First-principles data

PBEsol run on cesium thallium indium bromide (Cs2TlInBr4) [P2/m] finished: cell volume V = 322.4 Å³, number of atoms in the cell = 8
PBEsol run on wurtzite HgTe [P63mc] finished: cell volume V (Z = 2) = 139.1 Å³
PET-MAD-S 1.6 (machine-learned potential) run on intermetallic ScAu4Sn [F-43m] finished: cell volume V (Z = 4) = 475.9 Å³, volume per atom = 19.83 Å³
PBEsol run on In3Al3N4P2 [P3m1] finished: cell volume V = 192.3 Å³, number of formula units Z = 1
HSE06 run on Ba3AsClBr2 [P4/mmm] finished: cell volume V (7 atoms) = 282.9 Å³
r²SCAN+D3(BJ)-ATM run on body-centered cubic tungsten finished: cell volume V (2 atoms) = 31.63 Å³
optPBE-vdW run on Ti3V3C4 [P3m1] finished: cell volume V = 115.3 Å³, number of formula units Z = 1
r²SCAN+rVV10 run on molybdenum technetium silicide (Mo2TcSi) [P42/mmc] finished: cell volume V = 113.8 Å³, number of formula units Z = 2
r2SCAN run on Zn3SSe2 [Imm2] finished: cell volume V = 259.5 Å³, number of formula units Z = 2
r2SCAN run on zirconium indium germanide (Zr4InGe7) [I-4m2] finished: cell volume V (24 atoms) = 448.6 Å³, volume per atom = 18.69 Å³
r2SCAN run on barium molybdenum telluride (BaMo3Te3) [P63/m] finished: cell volume V (14 atoms) = 371.5 Å³
r2SCAN run on gamma-calcium orthogermanate finished: cell volume V (28 atoms) = 404.6 Å³
r²SCAN+U run on cobalt manganese fluoride (Co2Mn3F10) [C2/m] finished: cell volume V = 375.3 Å³, number of atoms in the cell = 30
r²SCANh run on magnesium mercury zinc sulfide (MgHg2Zn3S6) [P3m1] finished: cell volume V (Z = 1) = 264.6 Å³, volume per atom = 22.05 Å³
SevenNet-l3i5 (machine-learned potential) run on AuGaSSe [R3m] finished: cell volume V (hexagonal axes) = 232.4 Å³, number of formula units Z = 3
HSEsol run on Sr2InGaO5 [Ima2] finished: cell volume V = 510.5 Å³, number of atoms in the cell = 36, volume per atom = 14.18 Å³